Simulation summary

- hexagonal intermetallic Hf₃CuAu₂Al₃ (P6̄2m, #189): DFT (r2SCAN) elastic tensor component C11 235 GPa, elastic tensor component C12 95.8 GPa, elastic tensor component C13 120 GPa, elastic tensor component C33 203 GPa, elastic tensor component C44 105 GPa
- orthorhombic lanthanum cobalt carbide La₂CoC₄ (Ibam, #72): DFT (r2SCAN) elastic tensor component C11 181 GPa, elastic tensor component C12 106 GPa, elastic tensor component C13 60.7 GPa, elastic tensor component C22 157 GPa, elastic tensor component C23 54.6 GPa, elastic tensor component C33 254 GPa
- Ba7Pd2In2 (Cmmm): DFT (r2SCAN) (remark: elastically unstable) elastic tensor component C11 37.1 GPa, elastic tensor component C12 11.9 GPa, elastic tensor component C13 10.7 GPa, elastic tensor component C22 30.9 GPa, elastic tensor component C23 8.2 GPa, elastic tensor component C33 39.5 GPa
- monoclinic Mn₂(SO₄)(OH)₂ (C2/c, #15): r2SCAN+U elastic tensor component C11 134 GPa, elastic tensor component C12 53.8 GPa, elastic tensor component C13 60.0 GPa, elastic tensor component C22 115 GPa, elastic tensor component C23 63.5 GPa, elastic tensor component C33 118 GPa
- monoclinic C₁₃H₁₀NO₂P (C2, #5): r2SCAN+rVV10 elastic tensor component C44 2.8 GPa, elastic tensor component C55 6.0 GPa, elastic tensor component C66 2.8 GPa, elastic tensor component C15 5.7 GPa, elastic tensor component C25 4.5 GPa, elastic tensor component C35 -2.2 GPa
- Ca2MgBiSb (Cmc21): r2SCAN+rVV10 and r2SCAN elastic tensor component C44 19.2 GPa, elastic tensor component C55 32.1 GPa, elastic tensor component C66 36.1 GPa
- tetragonal intermetallic V₂FePt (P4/mmm, #123): DFT (r2SCAN) elastic tensor component C11 403 GPa, elastic tensor component C12 84.5 GPa, elastic tensor component C13 157 GPa, elastic tensor component C33 346 GPa, elastic tensor component C44 120 GPa, elastic tensor component C66 38.1 GPa
- monoclinic niobium chromium boride Nb₂Cr₃B₄ (P2₁/c, #14): DFT (r2SCAN) elastic tensor component C46 2.5 GPa
- hexagonal strontium chromium nitride Sr₃CrN₃ (P6₃/m, #176): DFT (r2SCAN) elastic tensor component C11 83.8 GPa, elastic tensor component C12 17.8 GPa, elastic tensor component C13 42.9 GPa, elastic tensor component C33 130 GPa, elastic tensor component C44 35.6 GPa
- cubic intermetallic ScFeRh₂ (Fm3̄m, #225): DFT (r2SCAN) elastic tensor component C11 265 GPa, elastic tensor component C12 130 GPa, elastic tensor component C44 80.4 GPa
- Mg3RhAu2Ga3 (P-62m): DFT (r2SCAN) elastic tensor component C11 161 GPa, elastic tensor component C12 85.6 GPa, elastic tensor component C13 80.3 GPa, elastic tensor component C33 85.0 GPa, elastic tensor component C44 51.0 GPa
- orthorhombic barium lanthanum copper selenide BaLaCuSe₃ (Pnma, #62): r2SCAN+rVV10 elastic tensor component C11 88.4 GPa, elastic tensor component C12 23.5 GPa, elastic tensor component C13 35.4 GPa, elastic tensor component C22 98.3 GPa, elastic tensor component C23 32.9 GPa, elastic tensor component C33 53.1 GPa
- monoclinic manganese iron boride MnFe₃B₄ (Pm, #6): DFT (r2SCAN) elastic tensor component C44 197 GPa, elastic tensor component C55 157 GPa, elastic tensor component C66 184 GPa, elastic tensor component C15 -5.5 GPa, elastic tensor component C25 -0.1 GPa, elastic tensor component C35 3.3 GPa
- monoclinic MgCrP₄O₁₂ (C2/c, #15): r2SCAN+U elastic tensor component C11 83.3 GPa, elastic tensor component C12 39.8 GPa, elastic tensor component C13 44.5 GPa, elastic tensor component C22 149 GPa, elastic tensor component C23 61.5 GPa, elastic tensor component C33 108 GPa
- monoclinic lanthanum molybdenum oxide La₂MoO₆ (C2/c, #15): DFT (r2SCAN) elastic tensor component C11 148 GPa, elastic tensor component C12 55.4 GPa, elastic tensor component C13 70.4 GPa, elastic tensor component C22 162 GPa, elastic tensor component C23 67.8 GPa, elastic tensor component C33 186 GPa
- orthorhombic intermetallic YIn (Cmcm, #63): DFT (r2SCAN) elastic tensor component C44 31.3 GPa, elastic tensor component C55 62.9 GPa, elastic tensor component C66 27.6 GPa
- orthorhombic intermetallic FeNi₅Al₂ (Pbam, #55): DFT (r2SCAN) elastic tensor component C11 354 GPa, elastic tensor component C12 75.3 GPa, elastic tensor component C13 157 GPa, elastic tensor component C22 342 GPa, elastic tensor component C23 167 GPa, elastic tensor component C33 255 GPa
- Rh3PdZn4 (I4/mmm): DFT (r2SCAN) elastic tensor component C11 311 GPa, elastic tensor component C12 97.1 GPa, elastic tensor component C13 154 GPa, elastic tensor component C33 255 GPa, elastic tensor component C44 106 GPa, elastic tensor component C66 48.8 GPa
- orthorhombic intermetallic Er₂Ni₂Al (Immm, #71): DFT (r2SCAN) elastic tensor component C11 170 GPa, elastic tensor component C12 70.6 GPa, elastic tensor component C13 85.6 GPa, elastic tensor component C22 178 GPa, elastic tensor component C23 58.2 GPa, elastic tensor component C33 147 GPa
- orthorhombic niobium arsenide NbAs (Cmcm, #63): DFT (r2SCAN) elastic tensor component C44 68.1 GPa, elastic tensor component C55 116 GPa, elastic tensor component C66 110 GPa
- monoclinic C₇H₁₃NO₂S₂ (P2₁, #4): r2SCAN+rVV10 elastic tensor component C11 24.6 GPa, elastic tensor component C12 6.1 GPa, elastic tensor component C13 10.5 GPa, elastic tensor component C22 27.1 GPa, elastic tensor component C23 5.5 GPa, elastic tensor component C33 32.8 GPa
- cubic intermetallic ScPdCuSn (F4̄3m, #216): DFT (r2SCAN) elastic tensor component C11 137 GPa, elastic tensor component C12 118 GPa, elastic tensor component C44 66.1 GPa
- cheremnykhite (Pb₃Zn₃V₂TeO₁₄): DFT (r2SCAN) elastic tensor component C11 93.0 GPa, elastic tensor component C12 38.5 GPa, elastic tensor component C13 50.9 GPa, elastic tensor component C33 125 GPa, elastic tensor component C44 18.9 GPa, elastic tensor component C14 3.2 GPa
- triclinic C₉H₁₀O₄ (P1̄, #2): r2SCAN+rVV10 elastic tensor component C45 -2.3 GPa, elastic tensor component C46 2.9 GPa, elastic tensor component C56 1.0 GPa
- orthorhombic silver scandium zirconium sulfide AgScZrS₄ (Imma, #74): DFT (r2SCAN) elastic tensor component C11 124 GPa, elastic tensor component C12 47.0 GPa, elastic tensor component C13 62.3 GPa, elastic tensor component C22 107 GPa, elastic tensor component C23 65.0 GPa, elastic tensor component C33 96.8 GPa
- triclinic Pb₂P₂O₇ (P1̄, #2): DFT (r2SCAN) elastic tensor component C44 19.1 GPa, elastic tensor component C55 13.6 GPa, elastic tensor component C66 16.3 GPa, elastic tensor component C14 3.7 GPa, elastic tensor component C15 4.3 GPa, elastic tensor component C16 1.5 GPa
- Zr3RhN (Cmcm): DFT (r2SCAN) elastic tensor component C44 59.0 GPa, elastic tensor component C55 100 GPa, elastic tensor component C66 91.4 GPa
- cubic intermetallic Zr₉Ir₇In₁₄ (Fm3̄m, #225): DFT (r2SCAN) elastic tensor component C11 190 GPa, elastic tensor component C12 79.3 GPa, elastic tensor component C44 50.8 GPa
- Ba6AuN (P-31m): r2SCAN+rVV10 (remark: elastically unstable) elastic tensor component C11 21.4 GPa, elastic tensor component C12 5.7 GPa, elastic tensor component C13 6.1 GPa, elastic tensor component C33 31.2 GPa, elastic tensor component C44 0.4 GPa, elastic tensor component C15 3.0 GPa
- TiRh4Al3 (P4/mmm): DFT (r2SCAN) elastic tensor component C11 338 GPa, elastic tensor component C12 114 GPa, elastic tensor component C13 183 GPa, elastic tensor component C33 283 GPa, elastic tensor component C44 111 GPa, elastic tensor component C66 33.1 GPa
- Ta2FeSi2 (C2/m): DFT (r2SCAN) elastic tensor component C46 -0.7 GPa
- Y3Mg2Au4 (Amm2): DFT (r2SCAN) elastic tensor component C11 105 GPa, elastic tensor component C12 73.8 GPa, elastic tensor component C13 80.1 GPa, elastic tensor component C22 124 GPa, elastic tensor component C23 59.8 GPa, elastic tensor component C33 113 GPa